CaIrRuSi2 in I-4m2, on the lattice of CaIrRuGe2 | r2SCAN | lowest optical phonon frequency at Γ (imaginary shown as negative): 146.3 cm-1
aluminum silicon tantalum oxynitride glass (Si/(Al+Si+Ta) = 0.4, Ta/(Al+Si+Ta) = 0.16, N/(N+O) = 0.16) | a learned potential | density (d): 3.674 g/cm3 | number of atoms per unit volume: 76.179 atoms/nm³ | mean coordination number (CN) of cations: 4.327
InRbCsBr3 in Cmmm | r²SCAN+rVV10 | theoretical E_g^dir: 1.00 eV
ordered Ba0.5Sr0.5ZnF4 in I-4, conduction electrons | HSE06 + SOC | maximum power factor divided by relaxation time at 300 K: 3.1 ×10¹⁰ W/(m K² s) | maximum power factor divided by relaxation time at 600 K: 8.6 ×10¹⁰ W/(m K² s) | maximum power factor divided by relaxation time at 900 K: 15 ×10¹⁰ W/(m K² s)
Ag2Ta4O11 in R-3c, Ta vacancy, site 6b at 0 0 0 | r²SCAN with HSE06 band edges | charge-state transition level (-4/-5) referenced to the VBM: 1.57 eV | charge-state transition level (-4/-5) under the CBM: 2.56 eV
film of cubic Ni3Ge (100) on bcc Mo (100) | r²SCAN+rVV10 | W_sep: 5.09 J/m² | shortest distance across the interface: 2.33 Å | contact potential V_c: 1.18 eV
Rh2NiF12 in P-1 | r²SCAN+U+rVV10 | largest on-site spin moment (sphere-integrated): 1.74 μ_B
ordered LiBaSb0.5As0.5 in P-6m2 | r²SCAN+rVV10 | E_hull: 14 meV atom⁻¹ | cohesive energy E_c: 3.41 eV/atom | crystal density: 4.59 g/cm3 | formation energy E_f calculated with spin–orbit coupling (SOC): -1.157 eV/atom